crystal	space group	functional	result
orthorhombic InAl2PAs2	Imm2, No. 44	GFN1-xTB (tight binding)	volume of the conventional unit cell 274.2 Å³; number of formula units Z 2
tetragonal MnCo8	I4/mmm, No. 139	PBEsol	volume of the conventional unit cell (Z = 2) 192.0 Å³
heazlewoodite-type trinickel diselenide	-	PBE	volume of the conventional unit cell (hexagonal axes) 229.3 Å³; number of atoms in the cell 15
CoPt2Cu	R3m	PBEsol	volume of the conventional unit cell (hexagonal axes) 159.5 Å³; number of formula units Z 3; volume per atom 13.29 Å³
Pb4Se3Te	Fmmm	HSE06	volume of the conventional unit cell (64 atoms) 1962 Å³
W3Re	Immm	r2SCAN	volume of the conventional unit cell 125.3 Å³; number of atoms in the cell 8; volume per atom 15.66 Å³
KVO2(OH)2	P212121	r2SCAN	volume of the conventional unit cell (32 atoms) 427.8 Å³
LiO	P-6m2	HSE06	volume of the conventional unit cell (4 atoms) 32.81 Å³; volume per atom 8.203 Å³
hexagonal niobium disilicide	-	SCAN	volume of the conventional unit cell 130.6 Å³; number of atoms in the cell 9; volume per atom 14.51 Å³
triclinic Al2Si2B2O5N2(PO4)(OH)	P1, No. 1	r2SCAN	volume of the conventional unit cell (Z = 2) 456.8 Å³
tetragonal HfPd8	I4/mmm, No. 139	PBEsol	volume of the conventional unit cell (18 atoms) 269.6 Å³; volume per atom 14.98 Å³
α-chromium	-	MACE-MPA-0 (machine-learned potential)	volume of the conventional unit cell (2 atoms) 23.52 Å³
B2 indium nitride	-	r2SCAN	volume of the conventional unit cell (Z = 1) 25.24 Å³; volume per atom 12.62 Å³
monoclinic GaAl3P2Sb2	Cm, No. 8	PET-OMat-S (machine-learned potential)	volume of the conventional unit cell (16 atoms) 402.9 Å³
Na3BS3	P321	PBE	volume of the conventional unit cell (14 atoms) 305.6 Å³
tetragonal Sc4Ir2Pd	I4/mmm, No. 139	r2SCAN	volume of the conventional unit cell 259.7 Å³; number of formula units Z 2
tetragonal Sr4ZnO5	I4/mmm, No. 139	PBEsol	volume of the conventional unit cell (Z = 2) 312.5 Å³
LiZn	R-3m	PET-OMat-S (machine-learned potential)	volume of the conventional unit cell (hexagonal axes) 91.70 Å³; number of atoms in the cell 6
hexagonal TiAuAl	P-62m, No. 189	HSE06	volume of the conventional unit cell (9 atoms) 148.0 Å³
hexagonal Cu5In	P-62m, No. 189	r2SCAN	volume of the conventional unit cell (Z = 1) 77.94 Å³
cubic Cs6TeSO8F2	F-43m, No. 216	PBEsol	volume of the conventional unit cell (Z = 4) 1740 Å³; volume per atom 24.17 Å³
RbLiMg5Zn2Te8	C2	r2SCAN	volume of the conventional unit cell 1321 Å³; number of atoms in the cell 34; volume per atom 38.84 Å³
tetragonal TaNb9	P4/mmm, No. 123	GFN1-xTB (tight binding)	volume of the conventional unit cell 188.1 Å³; number of formula units Z 1
monoclinic Li4Co7O16	P21, No. 4	vdW-DF2	volume of the conventional unit cell (54 atoms) 553.5 Å³